Computed values

Task: estimate the PBEsol+D3(BJ)-ATM result for ordered Cd0.25Zn0.75S0.75Se0.25 (Pmm2).
Answer: cell volume (8 atoms) 166.0 Å³

Q: What does PBEsol give for K2Mg2CuAgSe4 (P-1)?
A: The conventional cell volume is 259.6 Å³ and the number of formula units Z is 1.

Q: What does PBEsol give for AlYO3 (R-3c)?
A: The volume of the unit cell (hexagonal axes) is 302.1 Å³ and the number of atoms in the cell is 30.

Task: estimate the LDA result for ordered TaAs1.25P0.75 (P1).
Answer: unit cell volume (12 atoms) 198.5 Å³

Q: What does r²SCAN give for NbAs (niobium monoarsenide) (Cmcm)?
A: The unit cell volume is 412.9 Å³ and the number of formula units Z is 12.

Q: What does r²SCAN give for Ta2W4Mo (Cm)?
A: The cell volume V is 228.9 Å³, the number of formula units Z is 2 and the volume per atom is 16.35 Å³.

Task: estimate the r²SCAN result for Ba(BH4)I (R3m).
Answer: unit cell volume (hexagonal axes) 384.9 Å³ and number of formula units Z 3

Task: estimate the PET-OMat-S (machine-learned potential) result for Ba2RhNi (R3m).
Answer: unit cell volume (hexagonal axes) 421.1 Å³ and number of atoms in the cell 12

Q: What does r²SCAN give for Rh6Pd5 (P-1)?
A: The unit-cell volume is 157.0 Å³ and the number of atoms in the cell is 11.

Task: estimate the optPBE-vdW result for SiTe2 (silicon ditelluride) (Ibam).
Answer: unit cell volume 438.2 Å³ and number of atoms in the cell 12

Q: What does r²SCAN give for BaCu2Ge (Pmmn)?
A: The cell volume V is 174.2 Å³ and the number of atoms in the cell is 8.

Task: estimate the r²SCAN result for SrPd3Hf4O12 (Im-3).
Answer: unit cell volume 483.6 Å³ and number of atoms in the cell 40

Task: estimate the PBE+D3(BJ) result for AlAsSe2Te2 (P-6m2).
Answer: cell volume V (Z = 1) 140.6 Å³

Task: estimate the r²SCAN result for Pd3CuNi2In6 (R-3).
Answer: volume of the conventional unit cell (hexagonal axes) 684.7 Å³, number of formula units Z 3 and volume per atom 19.02 Å³

Task: estimate the PBEsol result for As2O3 (arsenious oxide) (Fdd2).
Answer: unit cell volume 738.0 Å³ and number of atoms in the cell 40

Task: estimate the r²SCAN result for monoclinic copper germanium sulphide.
Answer: unit cell volume (Z = 4) 438.7 Å³

Task: estimate the MACE-MPA-0 (machine-learned potential) result for strontium acetylide-II (C2/c).
Answer: volume of the unit cell 232.2 Å³ and number of atoms in the cell 12

Q: What does r²SCAN give for HfTi4Nb2 (R-3m)?
A: The conventional cell volume (hexagonal axes) is 386.0 Å³ and the number of formula units Z is 3.

Task: estimate the PET-OMat-S (machine-learned potential) result for ordered Ga0.75Al0.25As (P3m1).
Answer: unit cell volume 379.9 Å³ and number of atoms in the cell 16

Task: estimate the r²SCAN result for Li5SrIr2 (P4/mmm).
Answer: unit-cell volume 126.6 Å³ and number of formula units Z 1

Task: estimate the PBEsol+D3(BJ) result for delafossite silver indium oxide.
Answer: unit cell volume (hexagonal axes, 12 atoms) 175.0 Å³

Task: estimate the r2SCAN+U result for NaUBr5 (C2/c).
Answer: cell volume V (Z = 4) 1025 Å³ and volume per atom 36.61 Å³

Q: What does r²SCAN give for VMo3N4 (P63mc)?
A: The conventional cell volume (16 atoms) is 156.8 Å³.

Q: What does PBEsol give for alpha-manganous sulfide?
A: The volume of the conventional unit cell is 120.3 Å³ and the number of formula units Z is 4.

Q: What does r²SCAN give for KVF2Cl2 (P4/mmm)?
A: The conventional cell volume is 122.0 Å³, the number of formula units Z is 1 and the volume per atom is 20.34 Å³.

Q: What does PET-MAD-S 1.6 (machine-learned potential) give for HgGaAlO4 (R3m)?
A: The unit cell volume (hexagonal axes) is 238.4 Å³ and the number of formula units Z is 3.

Task: estimate the PBEsol result for Cd2GeSiN4 (P21).
Answer: unit cell volume (16 atoms) 199.1 Å³

Task: estimate the rev-vdW-DF2 result for HfZrSnTe6 (R-3).
Answer: unit cell volume (hexagonal axes) 1691 Å³ and number of formula units Z 6

Task: estimate the PBEsol result for CdY3N (Pmmm).
Answer: unit-cell volume (5 atoms) 109.4 Å³

Q: What does r²SCAN give for LuTaP2 (P63/mmc)?
A: The unit-cell volume is 147.3 Å³ and the number of atoms in the cell is 8.

Task: estimate the r²SCAN result for GdTl3 (Pm-3m).
Answer: cell volume (Z = 1) 107.1 Å³ and volume per atom 26.77 Å³

Task: estimate the r²SCAN result for Ca2WPN5 (Pmc21).
Answer: conventional cell volume (36 atoms) 428.8 Å³